DFT results

DFT-r2SCAN gives Ba3Ga5 (#63) a states at the Fermi level per eV per atom of its element (Ba 5d) of 0.45, a states at the Fermi level per eV per atom of its element (Ga 4s) of 0.023 and a states at the Fermi level per eV per atom of its element (Ga 4p) of 0.38.

DFT-r2SCAN predicts that ScZr2Ga2 (#127) has a states at the Fermi level per eV per atom of its element (Sc 3d) of 1.33, a states at the Fermi level per eV per atom of its element (Zr 4d) of 1.03, a states at the Fermi level per eV per atom of its element (Ga 4s) of 0.005 and a states at the Fermi level per eV per atom of its element (Ga 4p) of 0.15.

DFT-r2SCAN gives LaPdAgSi2 (#119) a states at the Fermi level per eV per atom of its element (La 5d) of 0.50, a states at the Fermi level per eV per atom of its element (La 4f) of 0.082, a states at the Fermi level per eV per atom of its element (Pd 4d) of 0.24, a states at the Fermi level per eV per atom of its element (Ag 4d) of 0.078 and a states at the Fermi level per eV per atom of its element (Si 3p) of 0.33.

DFT-r2SCAN gives Zr2CuAu (P4mm) a states at the Fermi level per eV per atom of its element (Zr 4d) of 0.69, a states at the Fermi level per eV per atom of its element (Cu 3d) of 0.051 and a states at the Fermi level per eV per atom of its element (Au 5d) of 0.052.

DFT-r2SCAN gives BaAu3In (Cmcm) a states at the Fermi level per eV per atom of its element (Ba 5d) of 0.48, a states at the Fermi level per eV per atom of its element (Au 5d) of 0.051, a states at the Fermi level per eV per atom of its element (In 5s) of 0.088 and a states at the Fermi level per eV per atom of its element (In 5p) of 0.55.

DFT-r2SCAN predicts that NbVSb4 (#8) has a states at the Fermi level per eV per atom of its element (Nb 4d) of 0.28, a states at the Fermi level per eV per atom of its element (V 3d) of 0.42, a states at the Fermi level per eV per atom of its element (Sb 5s) of 0.007 and a states at the Fermi level per eV per atom of its element (Sb 5p) of 0.050.

r2SCAN+rVV10 gives Ca2Ge2Bi (#65) a states at the Fermi level per eV per atom of its element (Ca 3d) of 0.27, a states at the Fermi level per eV per atom of its element (Ge 4s) of 0.046, a states at the Fermi level per eV per atom of its element (Ge 4p) of 0.23, a states at the Fermi level per eV per atom of its element (Bi 6s) of 0.024 and a states at the Fermi level per eV per atom of its element (Bi 6p) of 0.52.

DFT-r2SCAN predicts that LaRuAsF (#129) has a states at the Fermi level per eV per atom of its element (La 5d) of 0.98, a states at the Fermi level per eV per atom of its element (La 4f) of 0.25, a states at the Fermi level per eV per atom of its element (Ru 4d) of 0.67, a states at the Fermi level per eV per atom of its element (As 4s) of 0.010, a states at the Fermi level per eV per atom of its element (As 4p) of 0.26 and a states at the Fermi level per eV per atom of its element (F 2p) of 0.045.

DFT-r2SCAN predicts that CeUSbN2 (#107) has a states at the Fermi level per eV per atom of its element (Ce 5d) of 0.009, a states at the Fermi level per eV per atom of its element (Ce 4f) of 0.12, a states at the Fermi level per eV per atom of its element (U 6d) of 0.007, a states at the Fermi level per eV per atom of its element (U 5f) of 0.078, a states at the Fermi level per eV per atom of its element (Sb 5s) of 0.002 and a states at the Fermi level per eV per atom of its element (Sb 5p) of 0.049.

r2SCAN+rVV10 predicts that InSnSe2 (R-3m) has a states at the Fermi level per eV per atom of its element (In 5s) of 0.57, a states at the Fermi level per eV per atom of its element (In 5p) of 0.091, a states at the Fermi level per eV per atom of its element (Sn 5s) of 0.083, a states at the Fermi level per eV per atom of its element (Sn 5p) of 0.35 and a states at the Fermi level per eV per atom of its element (Se 4p) of 0.31.

r2SCAN+rVV10 gives ordered Ba0.25Sr0.75Cu (#156) a states at the Fermi level per eV per atom of its element (Ba 5d) of 0.83, a states at the Fermi level per eV per atom of its element (Sr 4d) of 0.58 and a states at the Fermi level per eV per atom of its element (Cu 3d) of 0.058.

DFT-r2SCAN gives Ca2Pd9Bi (#123) a states at the Fermi level per eV per atom of its element (Ca 3d) of 0.23, a states at the Fermi level per eV per atom of its element (Pd 4d) of 0.54, a states at the Fermi level per eV per atom of its element (Bi 6s) of 0.066 and a states at the Fermi level per eV per atom of its element (Bi 6p) of 0.47.

DFT-r2SCAN predicts that Ba2Ag4In3Ga (#115) has a states at the Fermi level per eV per atom of its element (Ba 5d) of 0.80, a states at the Fermi level per eV per atom of its element (Ag 4d) of 0.070, a states at the Fermi level per eV per atom of its element (In 5s) of 0.056, a states at the Fermi level per eV per atom of its element (In 5p) of 0.98, a states at the Fermi level per eV per atom of its element (Ga 4s) of 0.056 and a states at the Fermi level per eV per atom of its element (Ga 4p) of 0.82.

DFT-r2SCAN gives Y3Zn2Ge4 (#12) a states at the Fermi level per eV per atom of its element (Y 4d) of 0.66, a states at the Fermi level per eV per atom of its element (Zn 3d) of 0.014, a states at the Fermi level per eV per atom of its element (Ge 4s) of 0.027 and a states at the Fermi level per eV per atom of its element (Ge 4p) of 0.21.

r2SCAN+rVV10 predicts that Ba4GaBi8 (#25) has a states at the Fermi level per eV per atom of its element (Ba 5d) of 0.22, a states at the Fermi level per eV per atom of its element (Ga 4s) of 0.15, a states at the Fermi level per eV per atom of its element (Ga 4p) of 0.18, a states at the Fermi level per eV per atom of its element (Bi 6s) of 0.028 and a states at the Fermi level per eV per atom of its element (Bi 6p) of 0.42.

DFT-r2SCAN gives TiTaCrRu (#99) a states at the Fermi level per eV per atom of its element (Ti 3d) of 0.39, a states at the Fermi level per eV per atom of its element (Ta 5d) of 0.29, a states at the Fermi level per eV per atom of its element (Cr 3d) of 0.66 and a states at the Fermi level per eV per atom of its element (Ru 4d) of 0.21.

DFT-r2SCAN gives ZrVAl (Imma) a states at the Fermi level per eV per atom of its element (Zr 4d) of 0.87, a states at the Fermi level per eV per atom of its element (V 3d) of 0.60 and a states at the Fermi level per eV per atom of its element (Al 3p) of 0.14.

DFT-r2SCAN gives Pd6SnAs (#123) a states at the Fermi level per eV per atom of its element (Pd 4d) of 0.35, a states at the Fermi level per eV per atom of its element (Sn 5s) of 0.053, a states at the Fermi level per eV per atom of its element (Sn 5p) of 0.26, a states at the Fermi level per eV per atom of its element (As 4s) of 0.050 and a states at the Fermi level per eV per atom of its element (As 4p) of 0.90.

r2SCAN+rVV10 gives 1T-platinum diselenide (#164) a states at the Fermi level per eV per atom of its element (Pt 5d) of 0.069 and a states at the Fermi level per eV per atom of its element (Se 4p) of 0.077.

DFT-r2SCAN predicts that HfTiAsP (#187) has a states at the Fermi level per eV per atom of its element (Hf 5d) of 0.38, a states at the Fermi level per eV per atom of its element (Ti 3d) of 0.75, a states at the Fermi level per eV per atom of its element (As 4s) of 0.004, a states at the Fermi level per eV per atom of its element (As 4p) of 0.038 and a states at the Fermi level per eV per atom of its element (P 3p) of 0.028.

DFT-r2SCAN gives MoAl3 (#12) a states at the Fermi level per eV per atom of its element (Mo 4d) of 0.037 and a states at the Fermi level per eV per atom of its element (Al 3p) of 0.015.

DFT-r2SCAN predicts that Sc4Pd3Ga (#166) has a states at the Fermi level per eV per atom of its element (Sc 3d) of 0.63, a states at the Fermi level per eV per atom of its element (Pd 4d) of 0.19, a states at the Fermi level per eV per atom of its element (Ga 4s) of 0.023 and a states at the Fermi level per eV per atom of its element (Ga 4p) of 0.26.

DFT-r2SCAN predicts that NaCl-type indium monoselenide has a states at the Fermi level per eV per atom of its element (In 5s) of 0.43, a states at the Fermi level per eV per atom of its element (In 5p) of 0.14 and a states at the Fermi level per eV per atom of its element (Se 4p) of 0.41.

DFT-r2SCAN gives ErFe6Ge6 (P6/mmm) a states at the Fermi level per eV per atom of its element (Er 5d) of 0.60, a states at the Fermi level per eV per atom of its element (Fe 3d) of 0.52, a states at the Fermi level per eV per atom of its element (Ge 4s) of 0.035 and a states at the Fermi level per eV per atom of its element (Ge 4p) of 0.16.

DFT-r2SCAN gives Sc6AgAl3 (P21/m) a states at the Fermi level per eV per atom of its element (Sc 3d) of 0.81, a states at the Fermi level per eV per atom of its element (Ag 4d) of 0.079 and a states at the Fermi level per eV per atom of its element (Al 3p) of 0.24.

DFT-r2SCAN predicts that MgPd3In3 (R-3m) has a states at the Fermi level per eV per atom of its element (Pd 4d) of 0.23, a states at the Fermi level per eV per atom of its element (In 5s) of 0.090 and a states at the Fermi level per eV per atom of its element (In 5p) of 0.46.

DFT-r2SCAN predicts that La3NiZn3 (Imm2) has a states at the Fermi level per eV per atom of its element (La 5d) of 1.22, a states at the Fermi level per eV per atom of its element (La 4f) of 0.14, a states at the Fermi level per eV per atom of its element (Ni 3d) of 0.33 and a states at the Fermi level per eV per atom of its element (Zn 3d) of 0.012.

DFT-r2SCAN gives Pd7In2Ga2 (P-1) a states at the Fermi level per eV per atom of its element (Pd 4d) of 0.24, a states at the Fermi level per eV per atom of its element (In 5s) of 0.067, a states at the Fermi level per eV per atom of its element (In 5p) of 0.38, a states at the Fermi level per eV per atom of its element (Ga 4s) of 0.074 and a states at the Fermi level per eV per atom of its element (Ga 4p) of 0.36.

DFT-r2SCAN predicts that Na3Zn4F12 (#204) has a states at the Fermi level per eV per atom of its element (Zn 3d) of 0.45 and a states at the Fermi level per eV per atom of its element (F 2p) of 0.25.

DFT-r2SCAN gives SrCaAu (#62) a states at the Fermi level per eV per atom of its element (Sr 4d) of 0.71, a states at the Fermi level per eV per atom of its element (Ca 3d) of 0.63 and a states at the Fermi level per eV per atom of its element (Au 5d) of 0.038.

DFT-r2SCAN gives PdPtAuIn (#216) a states at the Fermi level per eV per atom of its element (Pd 4d) of 0.29, a states at the Fermi level per eV per atom of its element (Pt 5d) of 0.33, a states at the Fermi level per eV per atom of its element (Au 5d) of 0.10, a states at the Fermi level per eV per atom of its element (In 5s) of 0.068 and a states at the Fermi level per eV per atom of its element (In 5p) of 0.40.

DFT-r2SCAN predicts that Mn3Ge5 (#118) has a states at the Fermi level per eV per atom of its element (Mn 3d) of 0.99, a states at the Fermi level per eV per atom of its element (Ge 4s) of 0.029 and a states at the Fermi level per eV per atom of its element (Ge 4p) of 0.23.